Computed values

According to DFT (r2SCAN), Sc<sub>2</sub>Ru<sub>3</sub>Ga (space group Cmmm) has a unit cell volume of 183.2 Å³ and a number of atoms in the cell of 12. At the DFT (r2SCAN) level, Li<sub>3</sub>Al<sub>2</sub> (space group R-3m) shows a volume of the conventional unit cell (hexagonal axes) of 240.9 Å³ and a number of atoms in the cell of 15. At the hybrid DFT (HSE06) level, Mn16FeCr7O32 (space group P-1) shows a unit cell volume of 610.4 Å³ and a number of formula units Z of 1. At the DFT (PBEsol) level, LaCuAuGa<sub>2</sub> (space group I-4m2) shows a cell volume V (Z = 2) of 192.1 Å³. At the DFT (PBEsol) level, Zr<sub>2</sub>Nb<sub>9</sub> (space group C2/m) shows a unit cell volume (Z = 2) of 400.3 Å³. At the rev-vdW-DF2 level, Se<sub>8</sub>Te<sub>3</sub>O (space group C2) shows a volume of the conventional unit cell of 647.1 Å³, a number of atoms in the cell of 24 and a volume per atom of 26.96 Å³. At the DFT (r2SCAN) level, SrCu (space group R-3m) shows a unit-cell volume (hexagonal axes, Z = 6) of 375.0 Å³. According to DFT (r2SCAN), Y<sub>2</sub>Ir<sub>2</sub>In (space group Immm) has a conventional cell volume of 214.9 Å³ and a number of atoms in the cell of 10. At the PET-OMat-S (machine-learned potential) level, Fe<sub>5</sub>Pd (space group P-3m1) shows a volume of the conventional unit cell (Z = 1) of 73.66 Å³. At the DFT (PBEsol) level, ordered Mg<sub>0.5</sub>Cd<sub>0.5</sub>RhN (space group P4/mmm) shows a unit cell volume of 80.09 Å³ and a number of atoms in the cell of 6. At the B1WC level, Ba4SO3 (space group P-43m) shows a volume of the unit cell of 226.8 Å³ and a number of atoms in the cell of 8. At the DFT (PBEsol) level, PtCu6 (space group R-3m) shows a unit cell volume (hexagonal axes) of 254.2 Å³, a number of formula units Z of 3 and a volume per atom of 12.11 Å³. According to SevenNet-l3i5 (machine-learned potential), WC (tungsten carbide) (space group P6<sub>3</sub>mc) has a volume of the conventional unit cell (Z = 4) of 100.7 Å³. At the DFT (r2SCAN) level, WMo<sub>2</sub>CrC<sub>4</sub> (space group Amm2) shows a cell volume V (16 atoms) of 158.8 Å³. According to SevenNet-0 (machine-learned potential), Fe<sub>2</sub>Co<sub>7</sub>Ni<sub>3</sub> (space group Cm) has a unit cell volume of 264.7 Å³ and a number of formula units Z of 2. According to PET-OMat-S (machine-learned potential), Pb<sub>4</sub>S<sub>2</sub>SeTe (space group C2/m) has a unit-cell volume of 476.1 Å³, a number of formula units Z of 2 and a volume per atom of 29.75 Å³. At the DFT (r2SCAN) level, Sc<sub>6</sub>Ti<sub>7</sub>Ni<sub>16</sub> (space group Fm-3m) shows a unit cell volume (116 atoms) of 1641 Å³. According to HSEsol, CrCu<sub>3</sub>Si<sub>8</sub>P<sub>12</sub> (space group P1) has a volume of the conventional unit cell of 428.6 Å³ and a number of atoms in the cell of 24. At the DFT (r2SCAN) level, NaSbBr2F4 (space group P42/m) shows a unit cell volume of 345.8 Å³ and a number of atoms in the cell of 16. At the DFT (PBEsol) level, La<sub>4</sub>Zr<sub>3</sub>O<sub>12</sub> (space group R-3) shows a cell volume V (hexagonal axes, 57 atoms) of 770.2 Å³. According to PBE+D3(BJ), AgF<sub>2</sub> (silver(II) fluoride) (space group Fm-3m) has a cell volume of 158.5 Å³, a number of atoms in the cell of 12 and a volume per atom of 13.20 Å³. According to DFT (r2SCAN), La<sub>2</sub>YTi<sub>2</sub>N<sub>6</sub> (space group I4/mmm) has a unit-cell volume of 305.6 Å³ and a number of formula units Z of 2. According to PET-MAD-S 1.6 (machine-learned potential), TiCrC<sub>2</sub> (space group R-3m) has a unit cell volume (hexagonal axes) of 109.8 Å³, a number of formula units Z of 3 and a volume per atom of 9.148 Å³. At the DFT (r2SCAN) level, LiCu<sub>3</sub>Ti<sub>2</sub>O<sub>6</sub> (space group C2/m) shows a cell volume of 265.0 Å³ and a number of formula units Z of 2. At the PET-OMat-S (machine-learned potential) level, IrPd<sub>5</sub> (space group C2/m) shows a unit cell volume of 181.1 Å³ and a number of atoms in the cell of 12. At the DFT (r2SCAN) level, Fe<sub>2</sub>Si (diiron silicide) (space group P4/mmm) shows a unit cell volume (6 atoms) of 63.90 Å³ and a volume per atom of 10.65 Å³. At the DFT (r2SCAN) level, Ir<sub>8</sub>Cu (space group I4/mmm) shows a unit cell volume of 252.4 Å³, a number of formula units Z of 2 and a volume per atom of 14.02 Å³. At the rigid-ion Morse (force field) level, ilmenite magnesium metastannate shows a unit cell volume (hexagonal axes) of 343.6 Å³ and a number of atoms in the cell of 30. At the PET-OMat-S (machine-learned potential) level, CaLaPtCu (space group P3m1) shows a unit cell volume (Z = 1) of 102.2 Å³. According to r²SCAN+rVV10, Rb₂Ba₃US₆ (space group C2/m, monoclinic) has a cell volume of 744.2 Å³ and a number of atoms in the cell of 24. According to DFT (r2SCAN), Mn<sub>3</sub>Fe<sub>4</sub>Co (space group I4/mmm) has a unit cell volume (16 atoms) of 191.4 Å³ and a volume per atom of 11.96 Å³. According to DFT (PBE), La2Mg2Ir3Si3 (space group P-4m2) has a unit cell volume of 204.9 Å³, a number of formula units Z of 1 and a volume per atom of 20.49 Å³.